{"compound": "Cr3CsSe3", "space_group": "P63/m, hexagonal", "method": "r²SCAN with spin–orbit coupling", "Se orbital magnetic moment (spin quantization axis along a) [Bohr magnetons]": -0.001}
{"compound": "Co4IrNi4", "space_group": "I4/mmm, tetragonal", "method": "r²SCAN with spin–orbit coupling", "orbital contribution to the Co magnetic moment with spins oriented along the c axis [Bohr magnetons]": 0.077, "Co orbital magnetic moment (spin quantization axis along a) [Bohr magnetons]": 0.074}
{"compound": "Mg2Na3O6Rh", "space_group": "C2/m, monoclinic", "method": "r²SCAN with spin–orbit coupling", "Rh orbital moment for magnetization along the b axis [Bohr magnetons]": 0.149}
{"compound": "MgO2V", "space_group": "Fd-3m, cubic", "method": "r²SCAN with spin–orbit coupling", "orbital contribution to the V magnetic moment with spins oriented along the c axis [Bohr magnetons]": -0.022, "V orbital magnetic moment (spin quantization axis along a) [Bohr magnetons]": -0.023}
{"compound": "MnPtAu6", "space_group": "C2/m", "method": "r²SCAN with spin–orbit coupling", "Pt orbital moment for magnetization along the b axis [Bohr magnetons]": 0.003}
{"compound": "FeZr2", "space_group": "C2/m, monoclinic", "method": "r²SCAN with spin–orbit coupling", "Fe orbital moment for magnetization along the b axis [Bohr magnetons]": 0.031}
{"compound": "FePdZr4", "space_group": "P4/mcc, tetragonal", "method": "r²SCAN with spin–orbit coupling", "Zr orbital magnetic moment (spin quantization axis along a) [Bohr magnetons]": -0.003, "Zr orbital moment for magnetization along the b axis [Bohr magnetons]": -0.004, "Fe orbital moment for magnetization along the b axis [Bohr magnetons]": 0.039}
{"compound": "Al5CuFe4", "space_group": "P4/mmm, tetragonal", "method": "r²SCAN with spin–orbit coupling", "orbital contribution to the Cu magnetic moment with spins oriented along the c axis [Bohr magnetons]": 0.002, "Cu orbital magnetic moment (spin quantization axis along a) [Bohr magnetons]": 0.003}
{"compound": "Cr2CuNi9", "space_group": "P4/mmm, tetragonal", "method": "r²SCAN with spin–orbit coupling", "orbital contribution to the Cu magnetic moment with spins oriented along the c axis [Bohr magnetons]": 0.003, "Cu orbital magnetic moment (spin quantization axis along a) [Bohr magnetons]": 0.003}
{"compound": "Br6Rb2Tc", "space_group": "Fm-3m, cubic", "method": "r²SCAN with spin–orbit coupling", "orbital contribution to the Br magnetic moment with spins oriented along the c axis [Bohr magnetons]": 0.002, "Br orbital magnetic moment (spin quantization axis along a) [Bohr magnetons]": 0.002}
{"compound": "As4Cr3V", "space_group": "P2/m, monoclinic", "method": "r²SCAN with spin–orbit coupling", "V orbital moment for magnetization along the b axis [Bohr magnetons]": -0.026}
{"compound": "Co2In5Zn", "space_group": "P42/m, tetragonal", "method": "r²SCAN with spin–orbit coupling", "orbital contribution to the Co magnetic moment with spins oriented along the c axis [Bohr magnetons]": 0.032, "Co orbital magnetic moment (spin quantization axis along a) [Bohr magnetons]": 0.036}
{"compound": "Ni3S3SeV", "space_group": "R3m, rhombohedral", "method": "r²SCAN with spin–orbit coupling", "orbital contribution to the Ni magnetic moment with spins oriented along the c axis [Bohr magnetons]": 0.054, "Ni orbital magnetic moment (spin quantization axis along a) [Bohr magnetons]": 0.051}